Computed values

According to an independent-particle absorption spectrum (r²SCAN, shifted to HSE06's gap), ordered CdTe0.875S0.125 (P-42m) has a photon energy at which absorption reaches 1 per μm of 1.54 eV, a long-wave birefringence by independent particles of 0.001, a spread of the onset of absorption between polarisations of 0.01 eV, a long-wave refractive index by independent particles of 2.64, an electronic permittivity by independent particles of 6.98 and a limiting solar efficiency of a film 100 nm thick of 18.6 %.